* Mn2ScS4 in P41: HSE computed smallest direct gap 1.30 eV
* WPdPt in Imm2: r²SCAN Bader volume averaged over W sites 13.6 Å3, Bader volume averaged over Pd sites 14.5 Å3, Bader volume averaged over Pt sites 16.9 Å3